r2SCAN run on Li2BaMg2Si2 in #166, silicon 2p core state, reference: silicon, in space group 227 finished: binding energy E_B (E_F = 0) = 97.90 eV, BE shift = -0.89 eV, initial-state contribution to the core-level shift = -0.66 eV, final-state relaxation component of ΔBE = -0.23 eV
r2SCAN run on CrRh2Te4 in #12, tellurium 3d core state, reference: NiTe2, in space group 164 finished: binding energy E_B (E_F = 0) = 572.96 eV, BE shift = 0.34 eV, initial-state contribution to the core-level shift = 0.10 eV, final-state relaxation component of ΔBE = 0.24 eV
r2SCAN+U run on BaVO3 in #221, vanadium 2p3/2 core state finished: binding energy E_B (E_F = 0) = 515.00 eV
r2SCAN run on ScAgAl in P-6m2, Ag 3d core level, reference: silver, in space group 225 finished: binding energy E_B (E_F = 0) = 368.85 eV, BE shift = 0.55 eV, initial-state contribution to the core-level shift = 0.77 eV, final-state relaxation component of ΔBE = -0.23 eV
r2SCAN run on TiCu2P in I41/amd, P 2p core level, reference: CoP, in space group 62 finished: binding energy E_B (E_F = 0) = 128.93 eV, BE shift = -0.57 eV, initial-state contribution to the core-level shift = -0.78 eV, final-state relaxation component of ΔBE = 0.21 eV
r2SCAN run on Ba2Nb5O9 in #123, niobium 3d core state, reference: niobium, in space group 229 finished: binding energy E_B (E_F = 0) = 204.38 eV, BE shift = 2.08 eV, initial-state contribution to the core-level shift = 2.07 eV, final-state relaxation component of ΔBE = 0.01 eV